First-principles data

r²SCAN gives Mg<sub>2</sub>VSbO<sub>6</sub> (#146) a unit cell volume (hexagonal axes, 30 atoms) of 316.2 Å³ and a volume per atom of 10.54 Å³.